Calculated properties

r2SCAN run on Ti2CBi (space group R-3m) finished: magnetization M = 0.08 μ_B/atom
r2SCAN run on Y5Rh4Ir (space group P4/mmm) finished: lightness (L*) = 73, a* value = 6, CIELAB b* = 18, chroma (C*ab) = 19
r2SCAN+rVV10 run on melt-quenched amorphous Al₄₀.₁Si₂.₁O₄₄.₅N₁₃.₃ (remark: a learned potential made the glass) finished: Born effective charge averaged over Al atoms = 2.71 e, Born effective charge averaged over N atoms = -2.20 e, Born effective charge averaged over O atoms = -1.93 e, Born effective charge averaged over Si atoms = 3.05 e
r2SCAN run on GGG (Gd₃Ga₅O₁₂) (space group Ia-3d, cubic), iron in an interstitial position (Feᵢ) (remark: with the framework broken) finished: single-atom iron binding energy in the host = -4.68 eV
r2SCAN run on In₂AsP(001) contacted by Nb finished: interfacial energy γ = -0.765 J/m^2
HSE06 run on hafnium platinum silicide HfPtSi (space group Pnma, orthorhombic) finished: computed energy gap = 0.00 eV
r2SCAN run on Sc₂HfGa intermetallic (space group P4/mmm, tetragonal) finished: ħω_p = 3.86 eV, RMS Fermi velocity = 3.76 ×10⁵ m/s, ρλ = 13.1 ×10⁻¹⁶ Ω m², minimum plasma frequency = 2.76 eV, plasma frequency along the direction where it is highest = 4.31 eV, best-axis ρλ = 10.8 ×10⁻¹⁶ Ω m²
HSE06 run on TiSn₃S₆Se₂ (space group R-3m, rhombohedral), antimony-for-selenium substitution (Sb(Se)), 1 in 4 (remark: doubtful: it includes the strain energy of another functional's geometry) finished: substitution energy E_sub = 1.76 eV